DFT results

SrCaCuO3 (strontium calcium copper oxide) (C2/m) / r2SCAN / unit cell volume (24 atoms): 322.1 Å³
Rb2MnBr4 (I4/mmm) / r2SCAN+rVV10 / cell volume V: 471.0 Å³ / number of formula units Z: 2
Hf2Al3C4 (P63/mmc) / MACE-MPA-0 (machine-learned potential) / unit cell volume: 213.9 Å³ / number of formula units Z: 2
Cu2PtBr5 (P1) / r2SCAN+rVV10 / unit cell volume (8 atoms): 199.0 Å³ / volume per atom: 24.88 Å³
Pt-Pd compound Pt2Pd3 (C2/m) / EAM (force field) / cell volume (Z = 2): 147.0 Å³
ThCo2Be2 (I4/mmm) / PBEsol / unit-cell volume: 132.0 Å³ / number of formula units Z: 2 / volume per atom: 13.20 Å³
ZrTiCoNiGe2 (Pm) / HSE06 / cell volume V (Z = 2): 173.5 Å³ / volume per atom: 14.46 Å³
Sb2Te2Se (Immm) / HISS / unit cell volume (Z = 2): 310.5 Å³
Bi4VTe7 (bismuth vanadium telluride) (P-3m1) / r2SCAN+rVV10 / unit cell volume: 396.0 Å³ / number of formula units Z: 1
HgMg2SSe2 (P3m1) / MS-B86bl / volume of the unit cell: 160.2 Å³ / number of formula units Z: 1
BiInO3 (Pnma) / r2SCAN / cell volume (Z = 4): 275.9 Å³ / volume per atom: 13.79 Å³
Li2CaAg (Fm-3m) / r2SCAN / volume of the conventional unit cell (16 atoms): 339.5 Å³
HfZr2SiO8 (P-42m) / MACE-MPA-0 (machine-learned potential) / unit-cell volume (12 atoms): 130.7 Å³ / volume per atom: 10.89 Å³
CaCu5 (P6/mmm) / PBEsol / conventional cell volume (6 atoms): 86.52 Å³
Pt-Cu-Al compound Pt2CuAl (P4/mmm) / LDA / unit cell volume (Z = 1): 53.28 Å³
HgNiPuO6 (mercury nickel plutonium oxide) (C2/c) / r2SCAN+U / conventional cell volume: 497.5 Å³ / number of atoms in the cell: 36
Ge3Pb3C2 (Pmm2) / HSE06 / unit cell volume: 171.7 Å³ / number of atoms in the cell: 8
Sr2NbO4 (I4/mmm) / PBEsol / cell volume V (Z = 2): 200.7 Å³ / volume per atom: 14.34 Å³
CrTiTaO6 (chromium titanium tantalum oxide) (P4_2nm) / r2SCAN+U / cell volume (18 atoms): 193.1 Å³
Ba2Pd3SiZn4 (C222) / HSE06 / volume of the unit cell: 426.6 Å³ / number of formula units Z: 2 / volume per atom: 21.33 Å³
Mo-Pd compound Mo5Pd (Cmmm) / optPBE-vdW / conventional cell volume: 190.2 Å³ / number of atoms in the cell: 12
hafnium diselenide (Pnma) / HISS / unit cell volume: 248.9 Å³ / number of formula units Z: 4
Hf-Ta compound HfTa (R-3m) / MACE-MPA-0 (machine-learned potential) / cell volume (hexagonal axes, Z = 12): 482.3 Å³
Sc-Pd-Cu-Ga compound ScPd2CuGa2 (P-3m1) / r2SCAN / volume of the unit cell (6 atoms): 93.14 Å³